First-principles data

Q: What does r2SCAN give for Mg2TiPb (space group C2/m, #12)?
A: The unit cell volume is 164.3 Å³, the number of atoms in the cell is 8 and the volume per atom is 20.54 Å³.

Q: What does LDA give for ZnS (space group P6222)?
A: The unit cell volume is 101.5 Å³ and the number of formula units Z is 3.

Q: What does PET-OMAD-S (machine-learned potential) give for MgHg2Zn3Te6 (space group Pmm2, #25)?
A: The unit cell volume (12 atoms) is 371.7 Å³.

Task: estimate the PBEsol result for Zr4GeC2S (space group P-6m2, #187).
Answer: unit cell volume (8 atoms) 124.7 Å³ and volume per atom 15.59 Å³

Q: What does optPBE-vdW give for Ba2TiSnO6 (space group P4/mmm)?
A: The unit cell volume (10 atoms) is 138.6 Å³.

Q: What does SevenNet-l3i5 (machine-learned potential) give for Sc2GeSiO7 (space group Cm, #8)?
A: The unit cell volume is 271.1 Å³ and the number of atoms in the cell is 22.

Q: What does r2SCAN give for YHfSb (space group I4/mmm, #139)?
A: The unit cell volume (Z = 4) is 300.0 Å³.

Q: What does r2SCAN give for Mg2ZnO3 (space group P-3m1, #164)?
A: The unit cell volume is 56.46 Å³, the number of atoms in the cell is 6 and the volume per atom is 9.410 Å³.

Task: estimate the r2SCAN result for La2Ag2SnSi (space group P3m1, #156).
Answer: unit cell volume 151.9 Å³, number of atoms in the cell 6 and volume per atom 25.32 Å³

Task: estimate the PBE0 result for Ba17Ca9SnO27 (space group P3m1, #156).
Answer: unit cell volume (54 atoms) 1001 Å³

Q: What does CHGNet 0.3.0+D3(BJ) (machine-learned potential) give for La4PtO8 (space group Cmmm)?
A: The unit cell volume is 369.7 Å³ and the number of atoms in the cell is 26.

Task: estimate the PET-MAD-S 1.6 (machine-learned potential) result for AgBr (space group P4_2/mnm, #136) (remark: doubtful: it relaxed to a cell whose proportions differ from the given one's by over 8%).
Answer: unit cell volume (Z = 4) 241.6 Å³ and volume per atom 30.20 Å³

Task: estimate the PET-MAD-S 1.6 (machine-learned potential) result for ZrGe3O8 (space group P-4m2, #115).
Answer: unit cell volume (12 atoms) 136.3 Å³

Q: What does AM05 give for SiGe (space group P63/mmc)?
A: The unit cell volume is 69.67 Å³ and the number of atoms in the cell is 4.

Q: What does r²SCAN+D3(BJ) give for InGa2Se3 (space group C2/m, #12)?
A: The unit cell volume is 630.1 Å³ and the number of atoms in the cell is 24.

Q: What does r2SCAN give for Ba3BiSnO4 (space group P-1, #2)?
A: The unit cell volume (36 atoms) is 832.0 Å³.

Task: estimate the MS1 result for CaLa2O4 (space group Fd-3m, #227).
Answer: unit cell volume (Z = 8) 1049 Å³

Q: What does r2SCAN give for hcp Ir (space group P63/mmc)?
A: The unit cell volume is 28.72 Å³ and the number of atoms in the cell is 2.

Q: What does r2SCAN give for Sr11GdBi11Cu12MgS36 (space group Pm, #6)?
A: The unit cell volume (72 atoms) is 1614 Å³.

Q: What does r²SCAN+rVV10 give for RuCl2F5 (space group P-1, #2)?
A: The unit cell volume is 275.8 Å³ and the number of formula units Z is 2.

Q: What does r²SCAN+rVV10 give for FrPdH (space group Cmcm, #63)?
A: The unit cell volume (12 atoms) is 318.1 Å³.

Q: What does SevenNet-0+D3(BJ) (machine-learned potential) give for GaInSe3 (space group Cmc2_1, #36)?
A: The unit cell volume (Z = 4) is 508.5 Å³.

Q: What does r2SCAN give for TiNiPt2 (space group P4/mmm, #123)?
A: The unit cell volume (Z = 1) is 55.64 Å³.

Task: estimate the r2SCAN result for TiCoCu4 (space group F-43m, #216) (remark: doubtful).
Answer: unit cell volume (24 atoms) 300.1 Å³ and volume per atom 12.50 Å³

Q: What does WC give for LiRuIn2 (space group Fm-3m, #225)?
A: The unit cell volume (16 atoms) is 266.8 Å³.

Q: What does r2SCAN give for orthorhombic ZnSiN2 (space group Pna2_1, #33)?
A: The unit cell volume is 164.3 Å³ and the number of atoms in the cell is 16.

Q: What does PBE give for GePb2C2Sn (space group P3m1)?
A: The unit cell volume is 135.8 Å³, the number of atoms in the cell is 6 and the volume per atom is 22.63 Å³.

Q: What does LDA give for Cs2KMnF6 (space group Fm-3m)?
A: The unit cell volume (40 atoms) is 677.2 Å³.

Q: What does r2SCAN give for Ca2LaTl (space group P4/mmm)?
A: The unit cell volume is 132.3 Å³ and the number of atoms in the cell is 4.

Task: estimate the PBE result for Tl3AsSe4 (space group I-43m, #217).
Answer: unit cell volume (Z = 2) 511.5 Å³

Q: What does PBEsol give for Ta5As4 (space group I4/m, #87)?
A: The unit cell volume is 324.7 Å³, the number of atoms in the cell is 18 and the volume per atom is 18.04 Å³.

Q: What does PBEsol give for WTa2Mo6 (space group P-31m, #162)?
A: The unit cell volume is 142.3 Å³ and the number of atoms in the cell is 9.